Calculated properties

According to MACE-MPA-0 (machine-learned potential), tetragonal Ti$_2$WPd [P4/mmm] has a unit-cell volume of 63.51 Å³, a number of formula units Z of 1 and a volume per atom of 15.88 Å³.
At the HISS level, hexagonal WMoTaC$_3$ [P$\bar{6}$] shows a unit-cell volume (6 atoms) of 62.81 Å³ and a volume per atom of 10.47 Å³.
At the DFT (PBEsol) level, tetragonal Sn$_2$NCl [P$\bar{4}$m2] shows a unit-cell volume (Z = 1) of 84.16 Å³.
According to r2SCAN meta-GGA, MgMn3CoNi3 [R-3m] has a unit-cell volume (hexagonal axes, Z = 3) of 297.1 Å³ and a volume per atom of 12.38 Å³.